We ran r²SCAN on marcasite ruthenium diphosphide and found that its ratio of the lattice thermal conductivity in r2SCAN at 300 K in the best direction to that in the worst is 1.0, its lattice thermal conductivity in r2SCAN at 300 K in the worst direction is 39.51 W/(m K), its mean width of the phonons, as a share of their frequency, at 300 K by the Boltzmann equation in r2SCAN is 0.4 %, its lattice thermal conductivity in its best direction at 300 K by the Boltzmann equation in r2SCAN is 41.26 W/(m K), its free path beyond which half of the heat is carried at 300 K by the Boltzmann equation in r2SCAN is 81.8 nm and its mean lattice thermal conductivity with one isotope of each element at 300 K by the Boltzmann equation in r2SCAN is 43.63 W/(m K).